compound	space group	case	functional	share of the density of states projected onto magnetic ions at the poorer gap edge in dynamical mean-field theory (0 if there is no gap or a wide band sets it) [%]
NaScV2O6	Pmc2_1	double counting: following, bands: r2scan, kelvin: 600	r2SCAN+DMFT at 600 K	0.00
Li3Fe2SbO6	Cm	double counting: following, bands: pbesol, kelvin: 600	PBEsol+DMFT at 600 K	3
CoOs3	P-6m2	-	PBEsol+DMFT at 600 K with a fixed double counting	0.00
CoPd5Bi4Se4	C2	double counting: fixed, bands: pbesol, kelvin: 600	PBEsol+DMFT at 600 K with a fixed double counting	0.00